Crystal  Space group  Theory  Result
In7NAs6  #160  DFT-r2SCAN  unit cell volume (hexagonal axes, Z = 3) 1115 Å³
anti-Ruddlesden–Popper Ca4As2O  #139  r2SCAN+rVV10  unit cell volume 313.1 Å³; number of formula units Z 2
bismoclite (BiOCl)  -  PBE+D3(BJ)  unit cell volume 111.9 Å³; number of atoms in the cell 6
lanthanum rhodium telluride (La4RhTe3)  #214  r2SCAN+rVV10  unit cell volume 2070 Å³; number of atoms in the cell 64